crystal	space group	method	result
B₂H₈Pu	R3̄m	r2SCAN meta-GGA	ε2^inter(0.5 eV) 7.6; ε2^inter(0.75 eV) 5.8; ε2^inter(1 eV) 6.9; ε2^inter(1.25 eV) 5.0; ε2^inter(1.5 eV) 3.9; ε2^inter(2 eV) 1.7
BiIn₂	I4/mmm	r²SCAN+rVV10	ε2^inter(3 eV) 12; ε2^inter(5 eV) 2.2
Al₃La₃RuSn₂	P6̄2m	r2SCAN meta-GGA	ε2^inter(0.5 eV) 23; ε2^inter(0.75 eV) 21; ε2^inter(1 eV) 21; ε2^inter(1.25 eV) 22; ε2^inter(1.5 eV) 18; ε2^inter(2 eV) 22
PtCuZn4	C2/m	r2SCAN meta-GGA	ε2^inter(3 eV) 11; ε2^inter(5 eV) 7.3
Ag₂Si₄Y₃	C2/m	r2SCAN meta-GGA	ε2^inter(0.5 eV) 40; ε2^inter(0.75 eV) 30; ε2^inter(1 eV) 30; ε2^inter(1.25 eV) 22; ε2^inter(1.5 eV) 19; ε2^inter(2 eV) 17
BHf₄Te₅	C2/m	r²SCAN+rVV10	ε2^inter(3 eV) 7.9; ε2^inter(5 eV) 11
BaPd₆Sn₄	P6̄m2	r2SCAN meta-GGA	ε2^inter(3 eV) 9.6; ε2^inter(5 eV) 6.5
GeNi	P6/mmm	r2SCAN meta-GGA	ε2^inter(0.5 eV) 90; ε2^inter(0.75 eV) 42; ε2^inter(1 eV) 27; ε2^inter(1.25 eV) 22; ε2^inter(1.5 eV) 22; ε2^inter(2 eV) 15